G₀W₀@r2SCAN predicts that RbAg2AsO4 (I-42m, no. 121) has a Nv*K* (electrons, G_0W_0) of 1, a me* (G0W0, lightest direction) of 0.29 m0, a maximum eigenvalue of the G0W0 electron effective mass tensor of 0.33 m0, an assured G₀W₀ conduction-band complexity factor of 1 and an assured G0W0 electron DOS effective mass of 0.29 m0.
DFT-r2SCAN predicts that YNiRhSn (F-43m, no. 216) has a lightness (L*) of 75, a CIE 1976 a* coordinate of -2, a b* value of 5 and a colour coordinate C* (CIELAB) of 5.
DFT-r2SCAN predicts that RbClF4 (C2/c, no. 15) has a me* of 9.50 m0.
SevenNet-l3i5 (machine-learned potential) gives AsNbO4 (Cmc21, no. 36) a formation energy of -1.87 eV per atom.
DFT-HSE06 predicts that Ba3In2Sb4 (Pnnm) has a calculated direct band gap of 0.47 eV, a bandgap calculated with spin–orbit coupling (SOC) of 0.27 eV and a calculated spin-orbit-corrected direct band-gap energy of 0.27 eV.
r2SCAN with HSE06 band edges predicts that an Al atom occupying a Ti lattice site (Al_Ti) in Mg2TiO4 (P4122, no. 91) has a FWHM at 300 K of the luminescence from electron capture by a centre of charge 0 of 0.78 eV.
DFT-r2SCAN predicts that a MoMn2P12(20-1) slab (C2/c, no. 15) (P termination above P, P and P, from the bulk band edges) has a valence band maximum below the vacuum level of 5.49 eV.
r2SCAN shifted to the HSE06 gap gives AgPdIrF6 (P42nm) a RI at 589 nm (polarization ⊥ c) of 1.17 and an index of refraction for c-polarized light (589 nm) of 1.74.
DD-RSH-CAM gives Ba on Au's site in BaAuSF (Cmme) (remark: further charges may be stable) a transition level ε(+1/0) measured from the VBM of 2.51 eV and a transition level ε(+1/0) measured down from the CBM of 0.64 eV.
DFT-r2SCAN predicts that Sc4RuPd2Sn (R-3m, no. 166) has an occupation n_5s per Sn atom of 1.4, an occupied Sn 5s band center relative to the Fermi level of -7.90 eV, an occupation n_5p per Sn atom of 3.3 and an occupied Sn 5p band center relative to the Fermi level of -2.85 eV.
PET-MAD-S 1.6 (machine-learned potential) predicts that Sc2BiSe (R-3m, no. 166) has a formation energy of -1.31 eV per atom.
DFT-r2SCAN predicts that Sr2NiTaO6 (Fm-3m) (spins alternating (001) planes) has a density of 7.038 g/cc and a ⟨dNN⟩ of 2.114 Å.
DFT-r2SCAN gives Ba3LaAu4 (Pm, no. 6) a shortest Au–Au distance of 3.09 Å, a nearest-neighbour bond length d(La–Au) of 3.15 Å and a nearest-neighbour bond length d(Ba–Au) of 3.25 Å.
r2SCAN+rVV10 gives the (010) surface of KCeSiS4 (P21/m) (ending in half a plane of S over KCeSiS2) a calculated Eg(surface) of 0.69 eV.
DFT-r2SCAN gives CaNiAs (I41md, no. 109) a reflectivity at 450 nm of 38 %, a reflectivity at 550 nm of 51 %, a reflectivity at 633 nm of 57 % and a reflectivity at 650 nm of 57 %.
DFT-PBEsol gives InSiO3 (P-31m, no. 162) a formation energy of -2.24 eV per atom.